Computed values

Q: What does r²SCAN give for Heusler ScPd2Pb?
A: The elastic constant (C11) is 136 GPa, the elastic constant (C12) is 115 GPa and the elastic constant (C44) is 51.5 GPa.

Q: What does r²SCAN give for AgAuF5 [P-1]?
A: The elastic constant (C45) is -4.8 GPa, the elastic constant (C46) is 1.6 GPa and the elastic constant (C56) is 0.8 GPa.

Task: estimate the r²SCAN result for Nb2BS MAX phase.
Answer: elastic constant (C11) 335 GPa, elastic constant (C12) 95.4 GPa, elastic constant (C13) 131 GPa, elastic constant (C33) 340 GPa and elastic constant (C44) 149 GPa

Q: What does r²SCAN give for La2AgAu3Zn4 [P-4m2]?
A: The elastic constant (C11) is 97.7 GPa, the elastic constant (C12) is 86.5 GPa, the elastic constant (C13) is 83.1 GPa, the elastic constant (C33) is 110 GPa, the elastic constant (C44) is 27.9 GPa and the elastic constant (C66) is 5.5 GPa.

Q: What does r²SCAN give for Hf2Zr2N3 [C2/m]?
A: The elastic constant (C44) is 130 GPa, the elastic constant (C55) is 103 GPa, the elastic constant (C66) is 129 GPa, the elastic constant (C15) is 33.6 GPa, the elastic constant (C25) is 3.6 GPa and the elastic constant (C35) is -1.1 GPa.

Q: What does r2SCAN+U give for Li6VCl8 [Fm-3m]?
A: The elastic constant (C11) is 53.6 GPa, the elastic constant (C12) is 19.3 GPa and the elastic constant (C44) is 22.8 GPa.

Q: What does r²SCAN give for Sc3WB7 [Cmcm]?
A: The elastic constant (C11) is 426 GPa, the elastic constant (C12) is 93.7 GPa, the elastic constant (C13) is 92.4 GPa, the elastic constant (C22) is 364 GPa, the elastic constant (C23) is 107 GPa and the elastic constant (C33) is 466 GPa.

Q: What does r²SCAN give for Y2CrNiSi2C [Cm]?
A: The elastic constant (C46) is 3.5 GPa.